First-principles data

## Cs₄Cu₃Ag (space group Pmm2, orthorhombic)
HISS results
theoretical VBM–CBM gap: 0.00 eV